We ran DFT-r2SCAN on La6Pt5 [C2/m] and found that its plasma energy ħω_p is 2.95 eV, its root-mean-square Fermi velocity is 3.59 ×10⁵ m/s, its ρλ is 22.2 ×10⁻¹⁶ Ω m², its lowest plasma frequency ω_p is 2.69 eV, its maximum plasma energy ħω_p is 3.13 eV and its resistivity × MFP along the best axis is 19.6 ×10⁻¹⁶ Ω m².
When tetragonal ZnY4S3 [I4/mmm, No. 139] is calculated with DFT-r2SCAN, the plasma energy ħω_p is 2.48 eV, the root-mean-square Fermi velocity is 4.17 ×10⁵ m/s, the ρλ is 36.6 ×10⁻¹⁶ Ω m², the lowest plasma frequency ω_p is 2.33 eV, the maximum plasma energy ħω_p is 2.75 eV and the resistivity × MFP along the best axis is 28.4 ×10⁻¹⁶ Ω m².
We ran DFT-r2SCAN on V2MoMn [Fm-3m] and found that its plasma energy ħω_p is 5.47 eV, its root-mean-square Fermi velocity is 5.78 ×10⁵ m/s, its ρλ is 9.99 ×10⁻¹⁶ Ω m² and its spin polarization of the current is -27 %.
We ran r²SCAN+rVV10 on monoclinic Bi4Ca2Ba3 [C2/m, No. 12] and found that its plasma energy ħω_p is 1.05 eV, its root-mean-square Fermi velocity is 2.67 ×10⁵ m/s, its ρλ is 144 ×10⁻¹⁶ Ω m², its lowest plasma frequency ω_p is 0.38 eV, its maximum plasma energy ħω_p is 1.55 eV and its resistivity × MFP along the best axis is 77.4 ×10⁻¹⁶ Ω m².
When orthorhombic SnRhLa3 [Pnma, No. 62] is calculated with DFT-r2SCAN, the plasma energy ħω_p is 1.54 eV, the root-mean-square Fermi velocity is 2.01 ×10⁵ m/s, the ρλ is 44.5 ×10⁻¹⁶ Ω m², the lowest plasma frequency ω_p is 1.00 eV, the maximum plasma energy ħω_p is 1.79 eV and the resistivity × MFP along the best axis is 33.5 ×10⁻¹⁶ Ω m².
We ran DFT-r2SCAN on orthorhombic VNb2Ti2B6 [Cmmm, No. 65] and found that its plasma energy ħω_p is 3.21 eV, its root-mean-square Fermi velocity is 4.36 ×10⁵ m/s, its ρλ is 22.5 ×10⁻¹⁶ Ω m², its lowest plasma frequency ω_p is 2.54 eV, its maximum plasma energy ħω_p is 3.66 eV and its resistivity × MFP along the best axis is 17.9 ×10⁻¹⁶ Ω m².
When NbW2Se4S2 [R3m] is calculated with r²SCAN+rVV10, the plasma energy ħω_p is 1.28 eV, the root-mean-square Fermi velocity is 1.99 ×10⁵ m/s, the ρλ is 72.4 ×10⁻¹⁶ Ω m², the lowest plasma frequency ω_p is 0.45 eV, the maximum plasma energy ħω_p is 1.53 eV and the resistivity × MFP along the best axis is 50.1 ×10⁻¹⁶ Ω m².
We ran DFT-r2SCAN on monoclinic SnAu2Pd8 [C2/m, No. 12] and found that its plasma energy ħω_p is 4.08 eV, its root-mean-square Fermi velocity is 3.91 ×10⁵ m/s, its ρλ is 14.4 ×10⁻¹⁶ Ω m², its lowest plasma frequency ω_p is 3.74 eV, its maximum plasma energy ħω_p is 4.52 eV and its resistivity × MFP along the best axis is 12.6 ×10⁻¹⁶ Ω m².
We ran DFT-r2SCAN on cubic ZnY3N [Pm-3m, No. 221] and found that its plasma energy ħω_p is 1.74 eV, its root-mean-square Fermi velocity is 2.43 ×10⁵ m/s and its ρλ is 42.4 ×10⁻¹⁶ Ω m².
We ran DFT-r2SCAN on orthorhombic Rh2CoSr2 [Immm, No. 71] and found that its plasma energy ħω_p is 2.39 eV, its root-mean-square Fermi velocity is 2.87 ×10⁵ m/s, its ρλ is 30.0 ×10⁻¹⁶ Ω m², its lowest plasma frequency ω_p is 1.58 eV, its maximum plasma energy ħω_p is 3.27 eV and its resistivity × MFP along the best axis is 17.5 ×10⁻¹⁶ Ω m².
We ran DFT-r2SCAN on monoclinic Pd4Ba4Si3 [C2/c, No. 15] and found that its plasma energy ħω_p is 2.03 eV, its root-mean-square Fermi velocity is 3.34 ×10⁵ m/s, its ρλ is 42.3 ×10⁻¹⁶ Ω m², its lowest plasma frequency ω_p is 1.59 eV, its maximum plasma energy ħω_p is 2.46 eV and its resistivity × MFP along the best axis is 31.0 ×10⁻¹⁶ Ω m².
We ran DFT-r2SCAN on orthorhombic Ni3La2 [Cmcm, No. 63] and found that its plasma energy ħω_p is 2.30 eV, its root-mean-square Fermi velocity is 2.32 ×10⁵ m/s, its ρλ is 24.7 ×10⁻¹⁶ Ω m², its lowest plasma frequency ω_p is 1.60 eV, its maximum plasma energy ħω_p is 2.74 eV and its resistivity × MFP along the best axis is 19.0 ×10⁻¹⁶ Ω m².
We ran DFT-r2SCAN on orthorhombic In2Cu2Mg [Pmmn, No. 59] and found that its plasma energy ħω_p is 7.00 eV, its root-mean-square Fermi velocity is 11.9 ×10⁵ m/s, its ρλ is 12.3 ×10⁻¹⁶ Ω m², its lowest plasma frequency ω_p is 5.60 eV, its maximum plasma energy ħω_p is 7.90 eV and its resistivity × MFP along the best axis is 9.74 ×10⁻¹⁶ Ω m².
We ran DFT-r2SCAN on tetragonal BiAu2Ag [P4/mmm, No. 123] and found that its plasma energy ħω_p is 6.30 eV, its root-mean-square Fermi velocity is 9.30 ×10⁵ m/s, its ρλ is 12.1 ×10⁻¹⁶ Ω m², its lowest plasma frequency ω_p is 5.83 eV, its maximum plasma energy ħω_p is 6.52 eV and its resistivity × MFP along the best axis is 11.3 ×10⁻¹⁶ Ω m².
When tetragonal Al4Pt3PdBa2 [P-4m2, No. 115] is calculated with DFT-r2SCAN, the plasma energy ħω_p is 4.30 eV, the root-mean-square Fermi velocity is 5.39 ×10⁵ m/s, the ρλ is 14.8 ×10⁻¹⁶ Ω m², the lowest plasma frequency ω_p is 2.91 eV, the maximum plasma energy ħω_p is 4.85 eV and the resistivity × MFP along the best axis is 11.3 ×10⁻¹⁶ Ω m².
When tetragonal Au2CuLi [P4/mmm, No. 123] is calculated with DFT-r2SCAN, the plasma energy ħω_p is 7.48 eV, the root-mean-square Fermi velocity is 11.2 ×10⁵ m/s, the ρλ is 10.5 ×10⁻¹⁶ Ω m², the lowest plasma frequency ω_p is 6.38 eV, the maximum plasma energy ħω_p is 7.97 eV and the resistivity × MFP along the best axis is 9.29 ×10⁻¹⁶ Ω m².